Computed values

Compound & Symmetry & System & Functional & Average Hubbard interaction ⟨U⟩ by the linear-response (LR) method [eV] & Mean linear-response V (metal–ligand) [eV] & d-projected weight at the valence-band maximum (VBM) within PBEsol+U+V [%] \\
\hline
CaFe3Si4O12 & C2, No. 5 & element: Fe & PBEsol+U+V & 7.11 & 0.95 & 34 \\